PtGaO$_2$ (R$\bar{3}$m) | r2SCAN | dip position in the reflection spectrum 540 nm | dip reflectivity R$_{dip}$ 27 %
Ba$_3$Al$_2$Te$_6$ (C2/c) | r2SCAN+rVV10 | mean Ba Bader volume 30.0 Å³ | mean Al Bader volume 7.9 Å³ | mean Te Bader volume 49.9 Å³
In$_5$As$_3$S$_3$ (Pmm2) | HSE06 + spin-orbit coupling | undoped electrical conductivity over relaxation time along the a axis at 600 K 0.00042 ×10¹⁸ per Ω m s | undoped electrical conductivity over relaxation time along the a axis at 900 K 0.016 ×10¹⁸ per Ω m s | ratio of b-axis electrical conductivity to relaxation time at 600 K without doping 0.00015 ×10¹⁸ per Ω m s | ratio of b-axis electrical conductivity to relaxation time at 900 K without doping 0.0058 ×10¹⁸ per Ω m s | undoped electrical conductivity over relaxation time along the c axis at 600 K 0.00021 ×10¹⁸ per Ω m s | undoped electrical conductivity over relaxation time along the c axis at 900 K 0.0082 ×10¹⁸ per Ω m s
Re3Si (Fm-3m) | r2SCAN | K$_0$ 338 GPa
CsRbLi$_2$Se$_2$ (P4mm) | PBE0 | calculated smallest direct gap 3.958 eV
kesterite Cu2ZnGeS4, conduction-band electrons | r2SCAN + spin-orbit coupling (remark: The undoped crystal's own electrons and holes change the coefficient by 10 μV/K or more up to 10¹⁸ per cm³ at 900 K, and the second set's often at heavier doping and lower temperature too. Those values hang on the gap, and on giving electrons and holes the same relaxation time. r2SCAN usually makes a gap too narrow. HSE06 gives these bands a gap of 1.91 eV) | S (900 K, doping 1e+18 cm⁻³) -555 uV/K | S (900 K, doping 1e+19 cm⁻³) -382 uV/K | S (900 K, doping 1e+20 cm⁻³) -215 uV/K | S (900 K, doping 1e+21 cm⁻³) -93 uV/K
Na$_3$Zn$_2$AuO$_6$ (C2/m) | r2SCAN | average partial charge on sodium by Bader partitioning 0.87 e | average partial charge on zinc by Bader partitioning 1.32 e | average partial charge on gold by Bader partitioning 1.62 e | average partial charge on oxygen by Bader partitioning -1.14 e
K2Ba3Cu2Sb2S10 (C2/m) | r2SCAN+rVV10 | modulus of elasticity in shear 15.9 GPa | elastic modulus 41.3 GPa | Poisson ratio 0.30 | theoretical density 4.12 g/cc | bulk modulus 34.1 GPa | A$_U$ 0.26
MgZn7Se8 (F-43m), Zn vacancy, site 4b at 0.5 0.5 0.5 | HSE06 | (2+/0) transition level above the valence band 0.55 eV | (2+/0) transition level below the conduction band 1.94 eV | (0/1-) acceptor level above the valence band 0.65 eV | (0/1-) acceptor level below the conduction band 1.84 eV | (1-/2-) double acceptor level above the valence band 0.87 eV | (1-/2-) double acceptor level below the conduction band 1.62 eV
La$_6$Sb$_3$AsSe$_2$ (C2/m) | r2SCAN+rVV10 | density of states at the Fermi energy including spin-orbit interaction 0.35 per eV per atom
Ag$_5$As (Cm) | r2SCAN | principal component of the electric field gradient at the arsenic site 7.13 ×10²¹ V/m² | quadrupole asymmetry parameter for arsenic 0.49 | As quadrupolar coupling magnitude 53.7 MHz | highest nuclear quadrupole resonance frequency of arsenic 27.9 MHz
3C-SiC (F-43m), Si on C's site, in the growth that favours it most | r2SCAN with HSE06 band edges | formation energy at the VBM for charge state +1 3.12 eV | formation energy at the VBM for charge state 0 3.71 eV
CoPd$_9$Pt$_2$ (P4/mmm) | r2SCAN + spin-orbit coupling | spin-only saturation magnetization μ₀M_s 0.41 T
Mg$_2$Pt$_3$In (Cmmm) | r2SCAN | Re(ε) at 633 nm -5.0 | imaginary dielectric function ε$_2$(633 nm) 13
C$_{18}$H$_{22}$CoN$_4$O$_{16}$ (P$\bar{1}$) | r2SCAN+rVV10 | m*$_{DOS}$ (electrons) 6.3 m_e | effective DOS N$_c$ (T = 300 K) 3.9e+20 per cm³ | energy separation to the next conduction band of the same spin 0.02 eV | energy separation to the opposite-spin conduction band minimum 0.00 eV | hole DOS mass m$_{dh}$ 10 m_e | effective density of states for holes at room temperature 8.2e+20 per cm³
monoclinic Cu$_2$GeS$_3$ (Cc), gap: own, wavelength: 589, thickness: 500 | r2SCAN with independent particles and r2SCANh's gap, at long wavelengths | static refractive index in the independent-particle approximation 3.045 | IPA birefringence Δn(0) in the static limit 0.109
K2Cd2TeSe2 (C2/m) | HSE06 | calculated energy band gap 1.09 eV
MgZn2S3 (Cmc21), at 300 K | r2SCAN | lattice contribution to the thermal conductivity parallel to a 14 W/(m K) | b-direction phonon thermal conductivity k$_{ph}$ 16 W/(m K) | c-axis phonon thermal conductivity k$_{ph}$ 17 W/(m K)
Y$_3$Mg$_3$CuZnGa (P$\bar{6}$) | r2SCAN | imaginary part of the interband dielectric function at 3 eV 8.1 | imaginary part of the interband dielectric function at 5 eV 6.9
V4ZnAl (P4/mmm) | r2SCAN | imaginary part of the interband dielectric function at 3 eV 20 | imaginary part of the interband dielectric function at 5 eV 7.1
C$_{10}$H$_{16}$N$_4$O$_4$ (P2$_1$/c), external pressure of 3 GPa | r2SCAN | calculated smallest direct gap 3.444 eV
Pd$_5$Sn (C2/m), using the Au$_5$Sn cell parameters | OFR2 | average DOS within approximately ±0.2 eV of the Fermi level 0.771 states/eV per atom
AlB$_4$N$_5$ (I$\bar{4}$) | WC (remark: doubtful: it includes the strain energy of another functional's geometry) | formation enthalpy -1.18 eV/atom
Mn$_2$IrSi (I$\bar{4}$m2) | r2SCAN | average partial charge on manganese by Bader partitioning 0.65 e | average partial charge on iridium by Bader partitioning -1.43 e | average partial charge on silicon by Bader partitioning 0.13 e
Ag3Mg2SbO6 (P3112) | r2SCAN | orientation-averaged linear expansion coefficient α(300 K) 8.6 10⁻⁶/K | mean CLTE, 300 K to 1000 K 10.3 10⁻⁶/K | mean linear CTE at room temperature (full QHA) 9.0 10⁻⁶/K | average Gruneisen parameter at room temperature 1.17 | isochoric temperature derivative of pressure at room temperature 2.9 MPa/K | ΔV$_{ZP}$/V$_{static}$ 0.83 % of volume
Ba3Sc2O6 (I4/mmm), (001) surface, ending in O over Ba | r2SCAN | surface energy per unit area 0.56 J m⁻²
CaPaUS6 (P-31c) | r2SCAN+rVV10 | site-projected magnetic moment of U 1.17 μB | site-projected magnetic moment of S -0.04 μB
HfSnO$_4$ (Pm) | GW (G₀W₀@PBE) (remark: doubtful: the cells may differ in a second way, such as a distortion that only some of them made, so their differences needn't come from the stated change) | calculated energy band gap 3.37 eV
Ba$_2$MnZrSe$_5$ (Cmc2$_1$) | HSE06 | calculated energy band gap 1.32 eV
TaNb$_2$VN$_4$ (Pmm2), +1% isotropic strain within the (001) plane | r2SCAN+rVV10 | atomic volume 10.5 Å³/atom
Zr$_2$Ti$_2$Zn (C2/c) | r2SCAN | net magnetization 0.00 μB per atom
W$_2$Cu$_5$Pt$_7$Au$_2$ (I$\bar{4}$2m) | r2SCAN | calculated energy band gap 0.00 eV